DFT results

Within r2SCAN meta-GGA, V6FeAl (Pm-3) is found to have a magnetic moment of 0.1 μB/atom.

Cs2SiP2 (Ibam) was studied in r2SCAN meta-GGA, where its magnetic moment equals 0.0 μB/atom.

Within r2SCAN+rVV10, FeRhCoSi (F-43m) (-2% uniaxial strain along [001]) is found to have a magnetic moment of 1.4 μB/atom.

lanthanum ferrite (LaFeO₃) (R-3c, no. 167) (collinear uudd ordering) was studied in SCAN+rVV10, where its magnetic moment equals 0.0 μB/atom. Measurements on LaFeO3 (orthorhombic perovskite, Pnma) find a saturation moment per atom of 0.0088 μB (single crystal, in a saturating field, weak ferromagnetic moment of canted antiferromagnet).